According to r2SCAN meta-GGA, B2 FeCo has a volume of the unit cell (Z = 1) of 22.99 Å³.

At the r2SCAN meta-GGA level, BaPdCuP2 (space group I-4m2) shows a volume of the conventional unit cell of 185.4 Å³ and a number of atoms in the cell of 10.

According to DFT (PBEsol), NiZrO3 (space group R-3) has a cell volume V (hexagonal axes, Z = 6) of 333.1 Å³ and a volume per atom of 11.10 Å³.

At the r2SCAN meta-GGA level, LaMnGe2 (space group Cmcm) shows a conventional cell volume (Z = 4) of 340.2 Å³.

At the rev-vdW-DF2 level, Sn3SiS4Te4 (space group P1) shows a cell volume V of 373.8 Å³ and a number of atoms in the cell of 12.

According to r2SCAN meta-GGA, LaMg2FeH8 (space group P-3m1) has a unit-cell volume (Z = 1) of 109.6 Å³ and a volume per atom of 9.130 Å³.

At the SCAN+rVV10 level, Tl2MgGeS4 (space group I-42m) shows a cell volume of 382.8 Å³ and a number of atoms in the cell of 16.

At the PET-OMat-S (machine-learned potential) level, La8As2Sb2SeS3 (space group C2/m) shows a volume of the unit cell of 934.8 Å³ and a number of formula units Z of 2.

According to HSE06 hybrid DFT, Y4SnSiS2 (space group I-4m2) has a volume of the unit cell (16 atoms) of 391.7 Å³.

At the DFT-LDA level, Ru (ruthenium metal) (space group Im-3m) shows a volume of the unit cell (2 atoms) of 27.27 Å³.

According to r2SCAN meta-GGA, Au8ZnAl2 (space group P-1) has a unit-cell volume of 188.4 Å³ and a number of atoms in the cell of 11.

At the DFT (PBEsol) level, Hf4ZrN4 (space group I4/m) shows a unit cell volume (18 atoms) of 229.5 Å³ and a volume per atom of 12.75 Å³.

At the optB88-vdW level, Y2SnSe (space group R-3m) shows a unit-cell volume (hexagonal axes, 12 atoms) of 327.9 Å³.

According to r2SCAN meta-GGA, Nb3Au (space group Pm-3n) has a volume of the unit cell of 142.1 Å³ and a number of atoms in the cell of 8.

At the MACE-MPA-0 (machine-learned potential) level, Sc8YInN10 (space group P-1) shows a cell volume V (20 atoms) of 239.0 Å³.

At the rigid-ion Morse (force field) level, BaSrSc4O8 (space group F-43m) shows a unit cell volume of 830.0 Å³ and a number of atoms in the cell of 56.

At the r2SCAN meta-GGA level, Sn3C6Si (space group R3m) shows a unit-cell volume (hexagonal axes) of 394.4 Å³ and a number of formula units Z of 3.

According to DFT (PBEsol), RbNaAl2Si2 (space group P4mm) has a cell volume of 147.4 Å³ and a number of atoms in the cell of 6.

At the DFT (PBEsol) level, Pb2Zn2S3Se (space group P3m1) shows a conventional cell volume of 210.0 Å³ and a number of formula units Z of 1.

At the MACE-MPA-0 (machine-learned potential) level, GaAlO3 (space group R-3c) shows a unit-cell volume (hexagonal axes) of 284.4 Å³ and a number of formula units Z of 6.

According to r2SCAN meta-GGA, NiTi7N8 (space group P21/m) has a cell volume of 317.8 Å³ and a number of atoms in the cell of 32.

According to r2SCAN meta-GGA, HgZn4Se2Te3 (space group R3m) has a unit cell volume (hexagonal axes) of 824.9 Å³ and a number of atoms in the cell of 30.

At the DFT (PBEsol) level, Ni4AuIn3 (space group P4/mmm) shows a unit cell volume (8 atoms) of 116.0 Å³.

According to DFT (PBEsol), GeSiO4 (space group I41md) has a conventional cell volume of 207.2 Å³ and a number of atoms in the cell of 24.

At the DFT (PBEsol) level, V3Pt5 (space group P4/mmm) shows a conventional cell volume (8 atoms) of 112.7 Å³.

At the rev-vdW-DF2 level, ZnWO4 (zinc tungsten oxide) (space group C2/c) shows a unit cell volume (Z = 4) of 296.4 Å³ and a volume per atom of 12.35 Å³.

According to r2SCAN meta-GGA, YCo3O6 (space group C2/m) has a unit cell volume (20 atoms) of 214.6 Å³.

According to MACE-MPA-0 (machine-learned potential), Co3Pd2Ni2 (space group R3m) has a cell volume V (hexagonal axes, Z = 3) of 261.1 Å³.

At the r2SCAN meta-GGA level, Y3Ir3Al (space group Cmcm) shows a unit cell volume (Z = 4) of 577.6 Å³.

At the Stillinger-Weber (force field) level, Cd5HgTe6 (space group P3m1) shows a unit cell volume of 407.2 Å³ and a number of formula units Z of 1.

At the DFT (PBEsol) level, K2BaIrO4 (space group I-4m2) shows a unit-cell volume (Z = 2) of 275.5 Å³ and a volume per atom of 17.22 Å³.

At the HSE06+D3 level, ZnAlON (space group Pca21) shows a cell volume V of 172.6 Å³, a number of atoms in the cell of 16 and a volume per atom of 10.79 Å³.